First-principles data

FHMgO [Pnma, orthorhombic] was studied in r²SCAN, where its mean on site force constant (Mg) equals 190 N/m, its mean on site force constant (O) equals 417 N/m, its mean on site force constant (H) equals 291 N/m and its mean on site force constant (F) equals 107 N/m. Within r²SCAN, SrZnO2 [Pnma] is found to have a mean on site force constant (Sr) of 127 N/m, a mean on site force constant (Zn) of 178 N/m and a mean on site force constant (O) of 147 N/m. In4MgMnSe8 [R3m, rhombohedral] was studied in r2SCAN+rVV10, where its mean on site force constant (Mg) equals 88 N/m, its mean on site force constant (Mn) equals 72 N/m, its mean on site force constant (In) equals 108 N/m and its mean on site force constant (Se) equals 105 N/m. ZrVP [Pnma] was studied in r²SCAN, where its mean on site force constant (Zr) equals 213 N/m, its mean on site force constant (V) equals 206 N/m and its mean on site force constant (P) equals 209 N/m. Within r²SCAN, Al5As3S3 [Pmm2, orthorhombic] is found to have a mean on site force constant (Al) of 180 N/m, a mean on site force constant (As) of 190 N/m and a mean on site force constant (S) of 143 N/m. AgS8Sc5 [F-43m, cubic] was studied in r²SCAN, where its mean on site force constant (Ag) equals 58 N/m, its mean on site force constant (Sc) equals 139 N/m and its mean on site force constant (S) equals 120 N/m. Within r2SCAN+rVV10, ordered SrSe0.2S0.8 [C2/m, monoclinic] is found to have a mean on site force constant (Sr) of 85 N/m, a mean on site force constant (Se) of 86 N/m and a mean on site force constant (S) of 79 N/m. Within r2SCAN+rVV10, Sc2Te4V [Cm, monoclinic] is found to have a mean on site force constant (Sc) of 107 N/m, a mean on site force constant (V) of 94 N/m and a mean on site force constant (Te) of 101 N/m.